With DFT (r2SCAN), we obtain for K2CeCu2S4 (C2/m) a ΔE(VB1–VB2) of 0.25 eV.
Calculations on KCoO2 (Pna2_1) with r2SCAN+U yield an enthalpy of formation of -1.41 eV atom⁻¹.
Calculations on KIBr (C2/m) with r2SCAN+rVV10 yield a mean atoms-in-molecules (AIM) charge on K of 0.84 e, a mean atoms-in-molecules (AIM) charge on I of -0.11 e and a mean atoms-in-molecules (AIM) charge on Br of -0.73 e.
With DFT (r2SCAN), we obtain for Ca6InO8 (Fm-3m) an average volume of calcium atoms by Bader partitioning of 11.8 Å3, an average volume of indium atoms by Bader partitioning of 11.5 Å3 and an average volume of oxygen atoms by Bader partitioning of 16.7 Å3.
Calculations on Ca10Pt7Si3 (P6_3/mcm) with DFT (r2SCAN) yield a L* value of 80, a color coordinate a* of -2, a b* (CIELAB color) of 18 and a colour coordinate C* (CIELAB) of 18.
With r2SCAN+rVV10, we obtain for the (101) surface plane of ordered In0.5Ga0.5Sb (I-42d) (half a plane of Sb termination above In) a vertical relaxation of surface antimony (negative towards the centre of the slab) of -0.24 Å.
Calculations on Cd4ZnS4Te (Imm2) with r2SCANh yield a calculated band-gap energy of 1.38 eV.
With r2SCAN+rVV10, we obtain for ZrP2Se6 (R3) an in-plane (ab) hole effective mass of 1.3 mₑ and an effective mass of holes in the c direction of 5.8 mₑ.
With DFT (r2SCAN), we obtain for EuYGe2O7 (C2) an energy above hull (E_hull) of 28 meV/atom, a crystal binding energy relative to isolated atoms of 5.74 eV atom⁻¹ and a mass density of 5.23 g/cm3.
Calculations on Co6AlGe (P4/mmm) with DFT (r2SCAN) yield a mean atoms-in-molecules (AIM) charge on Co of -0.29 e, a mean atoms-in-molecules (AIM) charge on Al of 1.87 e and a mean atoms-in-molecules (AIM) charge on Ge of -0.10 e.
With hybrid DFT (HSE06), we obtain for TaSn4S10 (P-3m1) a calculated band-gap energy of 0.00 eV.
Calculations on Na3Dy2AcTe6 (C2/m) with r2SCAN+rVV10 shifted to the HSE06 gap yield a refractive index extrapolated to infinite wavelength of 2.57, a high-frequency dielectric constant of 6.58, a refractive index n (λ = 589 nm) of 2.86, a birefringence Δn at long wavelengths of 0.141, a refractive-index anisotropy at 589 nm of 0.237 and an absorption threshold for vertical transitions at α = 1 μm⁻¹ of 2.77 eV.
With PET-MAD-S 1.6 (machine-learned potential), we obtain for BeAgAuGeS4 (I-4) a lowest optical phonon frequency at Γ (imaginary shown as negative) of -54.14 cm⁻¹.
Calculations on Ag2ScF5 (Pnma) with DFT (r2SCAN) yield a CBM effective mass of 0.54 mₑ.
With HSE06 with spin–orbit coupling, we obtain for electrons in CsHS2O6F2 (C2/c) a maximum power factor per unit relaxation time (PF/τ) at 300 K of 3.1 ×10¹⁰ W/(m K² s), a maximum power factor per unit relaxation time (PF/τ) at 600 K of 8.6 ×10¹⁰ W/(m K² s) and a maximum power factor per unit relaxation time (PF/τ) at 900 K of 15 ×10¹⁰ W/(m K² s).
Calculations on electrons in ordered In0.5Al0.5Sb (R3m) with r2SCAN with spin–orbit coupling (remark: The undoped crystal's own electrons and holes change the coefficient by 10 μV/K or more up to 10¹⁸ per cm³ at 900 K, and the second set's often at heavier doping and lower temperature too. Those values hang on the gap, and on giving electrons and holes the same relaxation time. r2SCAN usually makes a gap too narrow. HSE06 gives these bands a gap of 0.91 eV) yield a Seebeck coefficient (1e+18 cm⁻³ doping, 300 K) of -365 uV/K, a Seebeck coefficient (1e+19 cm⁻³ doping, 300 K) of -205 uV/K, a Seebeck coefficient (1e+20 cm⁻³ doping, 300 K) of -83 uV/K and a Seebeck coefficient (1e+21 cm⁻³ doping, 300 K) of -33 uV/K.